Calculated properties

InAl3As2P2 in Pmm2 was studied in vdW-DF3-opt2, where its unit cell volume equals 184.9 Å³, its number of formula units Z equals 1 and its volume per atom equals 23.11 Å³.
Within r2SCAN+rVV10, Cs3TaTe5 in P63/m, No. 176 is found to have a unit cell volume of 715.9 Å³, a number of atoms in the cell of 18 and a volume per atom of 39.77 Å³.
Within r2SCAN, Br6MgRb2Zn in P4/m, No. 83 is found to have a unit cell volume of 295.0 Å³ and a number of formula units Z of 1.
Within PET-OMAD-S (machine-learned potential), Y2Sc2AlN5 in I4/mmm is found to have a unit cell volume of 242.0 Å³, a number of atoms in the cell of 20 and a volume per atom of 12.10 Å³.
CrHoO7Si2 in Cmme, No. 67 was studied in PBE+U, where its unit cell volume (Z = 4) equals 473.0 Å³.
L10 PdPt was studied in r2SCAN, where its unit cell volume equals 30.22 Å³ and its number of atoms in the cell equals 2.
BiKPt in P213, No. 198 was studied in r2SCAN, where its unit cell volume equals 385.9 Å³, its number of atoms in the cell equals 12 and its volume per atom equals 32.16 Å³.
Within r2SCAN, Ag2GaMnTe4 in Pmn21, No. 31 is found to have a unit cell volume of 448.3 Å³ and a number of formula units Z of 2.